Computed values

AMSET without the carriers' screening of phonons (r2SCAN's bands fitted to HSE06's, with spin-orbit coupling) predicts that Pb2WO5 (C2/m, No. 12) (temperature: 900, bands: hse06, carriers: electrons, doping: 19) has a thermoelectric power from AMSET for 10¹⁹ electrons/cm³ at 900 K of -454 uV/K, an AMSET power factor at 900 K and optimal electron doping of 1.5 μW/(cm K²), a maximum n-type power factor along the best axis at 900 K (AMSET) of 1.9 μW/(cm K²), an AMSET peak σS² along the most favourable axis divided by σS² along the least favourable axis at equal n-type doping and 900 K of 3.6 and a peak n-type ZT at 900 K with an assumed lattice thermal conductivity of 0.13.